DFT results

SnHfS4 (P3m1, trigonal), -1.5% biaxial strain in the (0001) plane
functional: PBEsol on HSE06 bands with spin–orbit coupling
isotropically averaged electron mobility μe at 300 K: 27.70 cm²/Vs
average electron mobility μe parallel to the strain plane at 300 K: 40.20 cm²/Vs
electron mobility μ⊥ (perpendicular to the strained plane, T = 300 K): 2.695 cm²/Vs
direction-averaged hole drift mobility at 300 K: 49.53 cm²/Vs
mean in-plane hole mobility at 300 K (plane of strain): 74.18 cm²/Vs

MgIr3Si7 (R-3c), neutral Si vacancy, site 36f at 0.01 0.2 0.14, Si-rich
functional: r²SCAN
unrelaxed formation energy E_f: 2.42 eV
change in total magnetic moment: 0.0 Bohr magnetons

Al4Ga3N7 (R3m, rhombohedral)
functional: GGA-PBEsol
polarization-averaged long-wavelength refractive index: 2.267
birefringence (ne − no): -0.006

Sn2Cu4Ca (I4/mcm, tetragonal)
functional: r²SCAN
interband imaginary permittivity ε″ at 0.5 eV: 24
interband imaginary permittivity ε″ at 0.75 eV: 25
interband imaginary permittivity ε″ at 1 eV: 19
interband imaginary permittivity ε″ at 1.25 eV: 18
interband imaginary permittivity ε″ at 1.5 eV: 14
interband imaginary permittivity ε″ at 2 eV: 21